Calculated properties

formula  space group  functional  result
AgNO2  Imm2  DFT-LDA  unit-cell volume 95.53 Å³; number of atoms in the cell 8
CsHg2AlF6  P42/mmc  r2SCAN meta-GGA  unit cell volume (Z = 2) 339.2 Å³
Mg2Cd2Zn2Te5S  C2  SevenNet-0 (machine-learned potential)  conventional cell volume (24 atoms) 752.7 Å³
rock-salt BaTe  Fm-3m  MACE-MPA-0+D3(BJ) (machine-learned potential)  unit cell volume (8 atoms) 341.9 Å³
CaFeF5  Immm  SevenNet-0 (machine-learned potential)  unit-cell volume (14 atoms) 215.5 Å³
Sb  Im-3m  PET-OMAD-S (machine-learned potential)  cell volume V (2 atoms) 51.88 Å³
Li4TiO4  P-43m  r²SCANh  conventional cell volume 84.33 Å³; number of atoms in the cell 9; volume per atom 9.370 Å³
TaTiSi4  C2/m  SG4  conventional cell volume 169.9 Å³; number of atoms in the cell 12
Ni2P2O7  P-31m  r²SCAN+U  unit cell volume (11 atoms) 129.0 Å³
ZnCd5S2SeTe3  Cm  Stillinger-Weber (force field)  volume of the conventional unit cell 689.2 Å³; number of atoms in the cell 24; volume per atom 28.72 Å³
MgCu2SiSTe3  Cm  r2SCAN meta-GGA  unit cell volume 403.3 Å³; number of formula units Z 2; volume per atom 25.21 Å³
MnGa3O6  P1  r²SCAN+U  unit cell volume (Z = 1) 98.40 Å³
PSF3  P21/c  r²SCAN+D4  unit cell volume (Z = 4) 366.2 Å³
MoAlB4  Immm  r2SCAN meta-GGA  unit cell volume (12 atoms) 102.6 Å³; volume per atom 8.553 Å³
CSi2  Imm2  Tersoff (force field)  volume of the conventional unit cell (12 atoms) 151.2 Å³; volume per atom 12.60 Å³
MgO2  R-3m  DFT (PBEsol)  conventional cell volume (hexagonal axes) 89.88 Å³; number of atoms in the cell 9
Rb6Li2MnW6O24·12H2O  R-3m  r²SCAN+U+rVV10  cell volume V (hexagonal axes) 2662 Å³; number of formula units Z 3; volume per atom 11.83 Å³
CoPd3Ni8  C2/m  EAM (force field)  unit cell volume 288.8 Å³; number of formula units Z 2
Be2Cd3Se3Te2  R3m  r2SCAN meta-GGA  volume of the conventional unit cell (hexagonal axes, Z = 3) 790.4 Å³
Al3InSi2S2  C2  mBEEF  unit cell volume (16 atoms) 365.9 Å³
BaHfCCl  R3m  DFT (PBE)  unit-cell volume (hexagonal axes, Z = 3) 250.8 Å³
Fe11Rh2Pt3  Pm-3m  r2SCAN meta-GGA  unit-cell volume (16 atoms) 209.6 Å³; volume per atom 13.10 Å³
ZrAs2S6  P42/m  DFT (PBE)  unit-cell volume 525.2 Å³; number of formula units Z 2; volume per atom 29.18 Å³
BaPtSn3  Fmm2  MS-PBEl  volume of the unit cell (20 atoms) 538.5 Å³
InGa4P3As2  I-4m2  DFT-LDA  volume of the unit cell 433.0 Å³; number of atoms in the cell 20
Y4RuGa  P21/m  r2SCAN meta-GGA  cell volume V 301.1 Å³; number of formula units Z 2; volume per atom 25.09 Å³
Li4SiO4  P-1  MACE-MPA-0 (machine-learned potential)  volume of the unit cell (18 atoms) 173.0 Å³
GdNi2Hg  Pmma  r2SCAN meta-GGA  unit cell volume (8 atoms) 139.7 Å³; volume per atom 17.46 Å³
Ti3Pd2PtGe2Si  Amm2  r²SCAN-L  unit cell volume (18 atoms) 278.0 Å³
YBiTe  P4/nmm  r²SCAN+rVV10  conventional cell volume 177.7 Å³; number of formula units Z 2
YSc3Sb4  Cmmm  DFT (PBEsol)  cell volume V (16 atoms) 408.5 Å³
SnB2Se4  I422  rMS-RPBEl  conventional cell volume (Z = 2) 310.3 Å³